Calculated properties

Formula; Symmetry; Functional; Result
TaRh4Pt7; P-1; r²SCAN; volume of the conventional unit cell (12 atoms) 178.8 Å³
monoclinic CaZnP; C2/m; PBEsol; "cell volume 245.8 Å³; number of atoms in the cell 12; volume per atom 20.49 Å³"
trigonal MgCd₃Se₃Te; P3m1; r²SCAN; "volume of the conventional unit cell (8 atoms) 238.0 Å³; volume per atom 29.75 Å³"
InGa3Sb4; P-43m; r²SCAN+rVV10; "conventional cell volume 221.6 Å³; number of formula units Z 1"
Na2Te; Fm-3m; PET-OMat-S (machine-learned potential); cell volume V (12 atoms) 394.7 Å³
SrPtSi; P-6m2; r²SCAN; volume of the unit cell (Z = 1) 69.99 Å³
Ru; -; WC; "volume of the conventional unit cell 26.81 Å³; number of atoms in the cell 2"
rhombohedral KYS₂; R3̄m; PBEsol; volume of the unit cell (hexagonal axes, 12 atoms) 300.4 Å³
orthorhombic BiAsS₃; Pna2₁; r²SCAN; "cell volume V 525.0 Å³; number of formula units Z 4"
monoclinic CdAu₂Ag₆Zn₃; C2/m; PET-OMat-S (machine-learned potential); "unit-cell volume 416.5 Å³; number of atoms in the cell 24; volume per atom 17.36 Å³"
zincblende ZnS; -; LDA; "cell volume 147.8 Å³; number of formula units Z 4"
Mg3Ir2RhAl3; P-62m; SG4; unit-cell volume (Z = 1) 137.8 Å³
TiTa2InB4; Pmmm; r²SCAN; "volume of the unit cell (8 atoms) 93.84 Å³; volume per atom 11.73 Å³"
CaF2; Fm-3m; PET-OMat-S (machine-learned potential); "unit cell volume 167.9 Å³; number of atoms in the cell 12"
tetragonal TiNi₂Si₂; I4/mmm; PBEsol; cell volume V (10 atoms) 126.2 Å³
Ga3AlP2Sb2; R3m; PBEsol; "unit-cell volume (hexagonal axes) 584.0 Å³; number of atoms in the cell 24"
rhombohedral ScBSe₃; R3̄c; PET-MAD-S 1.6 (machine-learned potential); "conventional cell volume (hexagonal axes) 674.6 Å³; number of formula units Z 6"
orthorhombic Zn₇SSe₆; Imm2; MACE-MPA-0 (machine-learned potential); unit cell volume (Z = 2) 650.1 Å³
cubic Ca₃GeS; Pm3̄m; AM05; "conventional cell volume 140.2 Å³; number of formula units Z 1; volume per atom 28.03 Å³"
Ca3Cd(TeO3)4; P-1; r²SCAN; "cell volume V 298.2 Å³; number of formula units Z 1"
cubic Ba₂PtTe; Fm3̄m; r²SCAN+rVV10; unit cell volume (16 atoms) 519.8 Å³
cubic Fe₃Zn; Fm3̄m; PBEsol; "unit cell volume 183.8 Å³; number of formula units Z 4; volume per atom 11.49 Å³"
tetragonal In₅AlP₆; P4̄m2; MACE-MPA-0 (machine-learned potential); unit cell volume (Z = 1) 307.0 Å³
Cs2AgInCl6 double perovskite; Fm-3m; PBEsol; "unit-cell volume 1119 Å³; number of formula units Z 4; volume per atom 27.97 Å³"